Computed values

crystal	space group	theory	result
tetragonal Y$_2$CoGaC	No. 123	r²SCAN	electric field gradient V$_{zz}$ at Ga 0.57 ×10²¹ V/m²; gallium electric field gradient (EFG) asymmetry parameter 0.00; Ga NQCC (absolute value) 2.35 MHz; highest-frequency Ga NQR line 1.18 MHz; electric field gradient V$_{zz}$ at C -2.38 ×10²¹ V/m²; carbon electric field gradient (EFG) asymmetry parameter 0.00
monoclinic CsAgHfSe$_3$	No. 11	r²SCAN+rVV10	electric field gradient V$_{zz}$ at Hf -11.8 ×10²¹ V/m²; hafnium electric field gradient (EFG) asymmetry parameter 0.51; Hf NQCC (absolute value) 958 MHz; highest-frequency Hf NQR line 200 MHz
orthorhombic HfCrMn	No. 74	r²SCAN	electric field gradient V$_{zz}$ at Hf 2.85 ×10²¹ V/m²; hafnium electric field gradient (EFG) asymmetry parameter 0.57; Hf NQCC (absolute value) 232 MHz; highest-frequency Hf NQR line 48.1 MHz; electric field gradient V$_{zz}$ at Cr -1.71 ×10²¹ V/m²; chromium electric field gradient (EFG) asymmetry parameter 0.07
RuN2	Pnnm	r²SCAN	electric field gradient V$_{zz}$ at Ru 18.5 ×10²¹ V/m²; ruthenium electric field gradient (EFG) asymmetry parameter 0.77; Ru NQCC (absolute value) 206 MHz; highest-frequency Ru NQR line 56.6 MHz; electric field gradient V$_{zz}$ at N -3.92 ×10²¹ V/m²; nitrogen electric field gradient (EFG) asymmetry parameter 0.90
Nb2PdAu	P4/mmm	r²SCAN	electric field gradient V$_{zz}$ at Nb 1.26 ×10²¹ V/m²; Nb NQCC (absolute value) 9.79 MHz; highest-frequency Nb NQR line 1.58 MHz; electric field gradient V$_{zz}$ at Pd -3.98 ×10²¹ V/m²; palladium electric field gradient (EFG) asymmetry parameter 0.00
monoclinic Pb$_2$CdUO$_6$	No. 14	r²SCAN	electric field gradient V$_{zz}$ at Pb -11.8 ×10²¹ V/m²; lead electric field gradient (EFG) asymmetry parameter 0.25; electric field gradient V$_{zz}$ at Cd 6.33 ×10²¹ V/m²; cadmium electric field gradient (EFG) asymmetry parameter 0.80; electric field gradient V$_{zz}$ at U -23.6 ×10²¹ V/m²; uranium electric field gradient (EFG) asymmetry parameter 0.23
triclinic C$_{19}$H$_{15}$BrN$_2$O	No. 2	r²SCAN+rVV10	electric field gradient V$_{zz}$ at O 13.0 ×10²¹ V/m²; oxygen electric field gradient (EFG) asymmetry parameter 0.39; O NQCC (absolute value) 8.03 MHz; highest-frequency O NQR line 2.34 MHz; electric field gradient V$_{zz}$ at Br 74.2 ×10²¹ V/m²; bromine electric field gradient (EFG) asymmetry parameter 0.04
BaAg2SiSe2S2	C2	r²SCAN+rVV10	electric field gradient V$_{zz}$ at Ag 10.9 ×10²¹ V/m²; silver electric field gradient (EFG) asymmetry parameter 0.02; electric field gradient V$_{zz}$ at Ba -2.76 ×10²¹ V/m²; barium electric field gradient (EFG) asymmetry parameter 0.23; Ba NQCC (absolute value) 15.7 MHz; highest-frequency Ba NQR line 7.94 MHz
monoclinic TlNiAu$_2$O$_6$	No. 15	r²SCAN+U	electric field gradient V$_{zz}$ at Tl -24.4 ×10²¹ V/m²; thallium electric field gradient (EFG) asymmetry parameter 0.13; electric field gradient V$_{zz}$ at Ni 2.64 ×10²¹ V/m²; Ni NQCC (absolute value) 10.3 MHz; highest-frequency Ni NQR line 5.19 MHz
orthorhombic Fe$_4$Co	No. 69	r²SCAN	electric field gradient V$_{zz}$ at Co -3.20 ×10²¹ V/m²; cobalt electric field gradient (EFG) asymmetry parameter 0.07; Co NQCC (absolute value) 32.5 MHz; highest-frequency Co NQR line 6.95 MHz
orthorhombic ZrTa$_2$Sn	No. 63	r²SCAN	electric field gradient V$_{zz}$ at Zr -4.60 ×10²¹ V/m²; zirconium electric field gradient (EFG) asymmetry parameter 0.86; Zr NQCC (absolute value) 19.6 MHz; highest-frequency Zr NQR line 5.30 MHz; electric field gradient V$_{zz}$ at Sn 2.56 ×10²¹ V/m²; tin electric field gradient (EFG) asymmetry parameter 0.87
rhombohedral Sc$_4$Rh$_2$AuIn	No. 166	r²SCAN	electric field gradient V$_{zz}$ at Rh 0.76 ×10²¹ V/m²; rhodium electric field gradient (EFG) asymmetry parameter 0.00; electric field gradient V$_{zz}$ at In -2.56 ×10²¹ V/m²; indium electric field gradient (EFG) asymmetry parameter 0.00; In NQCC (absolute value) 47.7 MHz; highest-frequency In NQR line 7.96 MHz